tetragonal Mn5Sc4Y (space group P4/mmm); DFT-PBEsol; magnetic moment: 1.12 μB/atom
monoclinic DyO6RuSr2 (space group P2_1/c); DFT-r2SCAN; net non-4f magnetic moment: 0.00 μB per formula unit
monoclinic AuCuSi2 (space group P2/m); DFT-r2SCAN; elastic tensor component C44: 66.3 GPa; elastic tensor component C55: 55.9 GPa; elastic tensor component C66: 26.7 GPa; elastic tensor component C15: 20.2 GPa; elastic tensor component C25: 21.8 GPa; elastic tensor component C35: 60.9 GPa
orthorhombic B3ScW (space group Cmcm); DFT-r2SCAN; bulk modulus: 263 GPa
Ba2Cu4Te4O11Cl4 (space group P-1); r²SCAN+U; energy above the convex hull: 0.0 meV per atom; crystallographic density D_x: 5.05 g/cm³; ΔE_f with SOC: -1.494 eV per atom
tetragonal GaIn2La (space group P4/mmm); DFT-r2SCAN; number of 5d electrons per lanthanum atom in filled states: 2.5; E_F-referenced center of mass of the occupied La 5d partial DOS: -2.11 eV; number of 4f electrons per lanthanum atom in filled states: 0.1; E_F-referenced center of mass of the occupied La 4f partial DOS: -1.23 eV; number of 5s electrons per indium atom in filled states: 1.1; E_F-referenced center of mass of the occupied In 5s partial DOS: -5.12 eV
triclinic Li2Ag4P6O18·2H2O (space group P-1); DFT-r2SCAN; elastic tensor component C45: -4.8 GPa; elastic tensor component C46: -2.0 GPa; elastic tensor component C56: -2.5 GPa
orthorhombic Lu2O5Ti (space group Pnma); DFT-r2SCAN; E(VB) − E(VB−1): 0.00 eV
hexagonal Cl3Pu (space group P6_3/m), +4.5% biaxial strain in the (0001) plane, other dimensions held; DFT-PBEsol; maximum local spin moment: 4.764 μ_B; E_strained − E_unstrained: 20.58 meV per atom; half-trace of the in-plane stress tensor (compression negative): 2.645 GPa
CaSn(SO4)3 (space group R3c); DFT-r2SCAN; energy above the convex hull: 0.0 meV per atom; E_coh per atom: 4.63 eV per atom; crystallographic density D_x: 2.86 g/cm³; ΔE_f with SOC: -1.786 eV per atom
CaTi2SnO6 (space group Amm2), electrons; HSE06 with spin–orbit coupling; max. power factor/τ (T = 300 K): 11 ×10¹⁰ W/(m K² s); max. power factor/τ (T = 600 K): 19 ×10¹⁰ W/(m K² s); max. power factor/τ (T = 900 K): 24 ×10¹⁰ W/(m K² s)
monoclinic CaCu2Sn2 (space group C2/m); DFT-HSE06; mean density of states in a window of roughly ±0.2 eV centred on E_F: 0.280 states/eV per atom; arithmetic mean of the Voigt and Reuss shear moduli: 31.05 GPa; VRH-averaged elastic modulus E: 80.17 GPa; Poisson's ratio ν_H in the Hill approximation: 0.291; longitudinal sound velocity v_l (polycrystalline): 4.100 km/s; S-wave velocity of the polycrystalline material: 2.227 km/s
tetragonal Ca2EuF8Na (space group I4/mmm); DFT-r2SCAN; magnetic moment: 0.50 μB/atom
ZnLaSn (space group I4/mmm); SevenNet-0 (machine-learned potential); arithmetic mean of the Voigt and Reuss shear moduli: 18.14 GPa; VRH-averaged elastic modulus E: 48.82 GPa; second-order elastic constant C11: 82.30 GPa; second-order elastic constant C12: 45.31 GPa; second-order elastic constant C13: 36.98 GPa; second-order elastic constant C33: 74.01 GPa
LaC2 on In2AsP(001); DFT-r2SCAN; interface energy E_int: -0.04 J/m2
monoclinic Al4Au2Ba3 (space group C2/m); DFT-r2SCAN; average volume of barium atoms by Bader partitioning: 29.9 Å3; average volume of gold atoms by Bader partitioning: 39.6 Å3; average volume of aluminum atoms by Bader partitioning: 22.6 Å3
tetragonal Cd2F7Na2Rb (space group I4/mmm); DFT-HSE06; computed direct gap E_g^dir: 6.94 eV; computed E_g (with SOC): 5.38 eV
rhombohedral GeSi2Te6Zr (space group R3); optB88-vdW; magnetic moment: 0.00 μB/atom
tetragonal VW7 (space group P4/mmm); DFT-r2SCAN; computed energy gap: 0.00 eV
monoclinic CuNiP2Zr4 (space group Pm); DFT-r2SCAN; number of 4d electrons per zirconium atom in filled states: 3.2; E_F-referenced center of mass of the occupied Zr 4d partial DOS: -2.07 eV; number of 3d electrons per nickel atom in filled states: 8.8; E_F-referenced center of mass of the occupied Ni 3d partial DOS: -2.34 eV; number of 3d electrons per copper atom in filled states: 9.6; E_F-referenced center of mass of the occupied Cu 3d partial DOS: -3.79 eV
tetragonal La2Mn2O3Te2 (space group I4/mmm), -2.4% biaxial strain in the (100) plane; DFT-r2SCAN (remark: doubtful: the result may have an error that comes from the set-up or the analysis); maximum local spin moment: 4.129 μ_B
Ir (111)–Ga2O3 (010) (β-gallia type) interface; r²SCAN+rVV10; interfacial spacing d: 2.04 angstrom
Cs2PdCl2F2 (space group Cmmm); r²SCAN+rVV10 shifted to the HSE06 gap; n(0): 1.69; electronic part of the relative permittivity (ε_el): 2.86; n(589 nm): 1.72; static electronic birefringence: 0.196; 589 nm birefringence: 0.227; ν_d: 32
rhombohedral N2ScTi (space group R-3m); DFT-PBEsol; second-order elastic constant C13: 135.4 GPa; second-order elastic constant C33: 504.3 GPa; second-order elastic constant C44: 200.0 GPa; isotropically averaged Drude plasma energy: 5.816 eV; bare in-plane plasma frequency ω_p,ab: 5.812 eV; intraband plasma energy for polarisation parallel to the c axis: 5.823 eV
orthorhombic BaBi2Rh (space group Cmcm); r²SCAN+rVV10; distance between the nearest rhodium and bismuth atoms: 2.65 angstrom; distance between the nearest barium and bismuth atoms: 3.68 angstrom
tetragonal AuCuSn2Sr (space group I-4m2); DFT-r2SCAN; imaginary dielectric function ε_2 (interband only) at 0.5 eV: 27; imaginary dielectric function ε_2 (interband only) at 0.75 eV: 17; imaginary dielectric function ε_2 (interband only) at 1 eV: 11; imaginary dielectric function ε_2 (interband only) at 1.25 eV: 9.1; imaginary dielectric function ε_2 (interband only) at 1.5 eV: 7.5; imaginary dielectric function ε_2 (interband only) at 2 eV: 14
pyrochlore Y2Ti2O7 (space group Fd-3m), electrons; r²SCAN with spin–orbit coupling; Seebeck coefficient S at T = 900 K and doping concentration 1e+18 cm⁻³: -825 μV K⁻¹; Seebeck coefficient S at T = 900 K and doping concentration 1e+19 cm⁻³: -627 μV K⁻¹; Seebeck coefficient S at T = 900 K and doping concentration 1e+20 cm⁻³: -430 μV K⁻¹; Seebeck coefficient S at T = 900 K and doping concentration 1e+21 cm⁻³: -245 μV K⁻¹
pyrargyrite (Ag3S3Sb) (space group R3c); r²SCAN with spin–orbit coupling; intrinsic Seebeck coefficient along the a axis at 600 K: 93 μV K⁻¹; intrinsic Seebeck coefficient along the a axis at 900 K: 137 μV K⁻¹; thermoelectric power of the undoped crystal parallel to the c axis at 600 K: -456 μV K⁻¹; thermoelectric power of the undoped crystal parallel to the c axis at 900 K: -353 μV K⁻¹
Ca2MnS3 (space group Pnma); DFT-r2SCAN; energy above the convex hull: 90 meV per atom; E_coh per atom: 4.63 eV per atom; crystallographic density D_x: 2.96 g/cm³
rhombohedral GaGeSe (space group R-3m); r²SCAN+D4; computed energy gap: 0.69 eV
hexagonal La5Pb3S (space group P6_3/mcm), neutral N in an interstitial position (N_{i}), 36-atom cell, from the pure elements; DFT-HSE06 (remark: doubtful: it includes the strain energy of another functional's geometry); formation energy E_f: -0.87 eV
rhombohedral BaO6SSe (space group R3); SevenNet-0+D3(BJ) (machine-learned potential); second-order elastic constant C44: 3.75 GPa; ω_max(Γ) of the simulation cell: 1162 1/cm; formation energy referenced to the R3 phases of BaS2O6 and BaSe2O6: 0.854 meV per atom; Poisson's ratio ν_H in the Hill approximation: 0.327; longitudinal sound velocity v_l (polycrystalline): 2.266 km/s; S-wave velocity of the polycrystalline material: 1.149 km/s